{"compound": "monoclinic Ni₄B₃", "system": "dilute La_{Ni} center", "method": "r²SCAN", "remark": "with a chemical potential of -0.48 eV for the replaced atom", "heat of solution from its element [eV]": 2.46}
{"compound": "rhombohedral Sb", "space_group": "#166", "system": "Ca at infinite dilution", "method": "r2SCAN+rVV10", "remark": "it replaces Sb", "heat of solution from its element [eV]": -1.16, "heat of solution at saturation [eV]": 1.03, "change of volume [Å³ per solute atom]": -1.9}
{"compound": "ZrPtSi", "space_group": "Pnma", "system": "dilute Ni solute", "method": "r²SCAN", "remark": "it replaces Pt; with a chemical potential of -1.75 eV for the replaced atom", "heat of solution from its element [eV]": -0.82}
{"compound": "L12-ordered Mn₃Ir", "system": "Sn at infinite dilution", "method": "r²SCAN", "remark": "it replaces Ir; with a chemical potential of -1.45 eV for the replaced atom", "heat of solution from its element [eV]": 0.31}
{"compound": "hexagonal Ta₅N₆", "space_group": "#193", "system": "Sb at infinite dilution", "method": "r²SCAN", "remark": "it replaces Ta; with a chemical potential of -1.7 eV for the replaced atom", "heat of solution from its element [eV]": 4.34}
{"compound": "fluorite-type PtSn₂", "system": "Mo at infinite dilution", "method": "r²SCAN", "remark": "it replaces Pt; with a chemical potential of -1.31 eV for the replaced atom", "heat of solution from its element [eV]": 0.87}
{"compound": "Co2FeSi", "space_group": "Fm-3m", "system": "dilute Bi solute", "method": "r²SCAN", "remark": "it replaces Si; with a chemical potential of -1.23 eV for the replaced atom", "heat of solution from its element [eV]": 3.21}
{"compound": "ScSbSe", "space_group": "P4/nmm", "system": "dilute As solute", "method": "r²SCAN", "remark": "it replaces Se; with a chemical potential of -1.79 eV for the replaced atom", "heat of solution from its element [eV]": -1.13}
{"compound": "Ti2AlO", "space_group": "P63/mmc", "system": "dilute B solute on O's site", "method": "r²SCAN", "remark": "with a chemical potential of -5.28 eV for the replaced atom", "heat of solution from its element [eV]": -1.05}
{"compound": "ThRu2Si2", "space_group": "I4/mmm", "system": "dilute As solute", "method": "r²SCAN", "remark": "it replaces Si; with a chemical potential of -1.94 eV for the replaced atom", "heat of solution from its element [eV]": -1.74}
{"compound": "orthorhombic TiCoAs", "space_group": "#62", "system": "Mn at infinite dilution", "method": "r²SCAN", "remark": "it replaces Ti; with a chemical potential of -1.88 eV for the replaced atom", "heat of solution from its element [eV]": -0.17}
{"compound": "B2 NiAl", "space_group": "#221", "system": "Mn at infinite dilution", "method": "r²SCAN", "remark": "it replaces Al; with a chemical potential of -1.14 eV for the replaced atom", "heat of solution from its element [eV]": -0.32}
{"compound": "B2 TaW", "system": "Mn at infinite dilution", "method": "r²SCAN", "remark": "it replaces W; with a chemical potential of -0.18 eV for the replaced atom", "heat of solution from its element [eV]": 0.17}
{"compound": "hexagonal Mo₂Ga₂C", "space_group": "#194", "system": "Zr at infinite dilution", "method": "r²SCAN", "remark": "it replaces Mo; with a chemical potential of -0.23 eV for the replaced atom", "heat of solution from its element [eV]": -1.10}
{"compound": "Co23B6", "space_group": "Fm-3m", "system": "dilute Ta solute on Co's site", "method": "r²SCAN", "remark": "with a chemical potential of 0.0 eV for the replaced atom", "heat of solution from its element [eV]": -1.80}
{"compound": "hexagonal Pd₂Si", "space_group": "#189", "system": "dilute B_{Si} center", "method": "r²SCAN", "remark": "with a chemical potential of -1.28 eV for the replaced atom", "heat of solution from its element [eV]": 0.50}